First-principles data

Formula	Symmetry	Theory	Remark	Total spin moment [μB/formula unit]
NaMg2Bi2	C2/m	r²SCAN+rVV10	-	0.00
Sc2Ti2MnRh5	R-3m	r²SCAN	-	5.11
Rb3GdO3	C2/m	r²SCAN	-	0.00
CoNi2Fe3	P3m1	GGA-PBEsol	another spin order may be lower	10.65